| Crystal | Space group | Functional | Vibrational entropy (50 K) [J/(mol K)] | Vibrational entropy (100 K) [J/(mol K)] | Vibrational entropy (200 K) [J/(mol K)] | Vibrational entropy (298 K) [J/(mol K)] | Vibrational entropy (600 K) [J/(mol K)] | Vibrational entropy (1000 K) [J/(mol K)] |
|---|---|---|---|---|---|---|---|---|
| Ag3InGa2Se6 | I-4 | r²SCAN+rVV10 | 103 | 222 | 394 | 505 | 709 | 862 |
| Bi<sub>2</sub>MgCa<sub>2</sub> | Cmc2<sub>1</sub> | r²SCAN+rVV10 | 37.5 | 88.5 | 161.0 | 208.0 | 293.0 | 356.5 |
| Nd<sub>4</sub>N<sub>2</sub>Se<sub>3</sub> | C2/c | r2SCAN | 38.7 | 114.3 | 226.8 | 304.2 | 452.7 | 565.2 |
| Cs2PoI6 | Fm-3m | r²SCAN+rVV10 | 170.1 | 301.5 | 450.0 | 538.2 | 694.8 | 809.1 |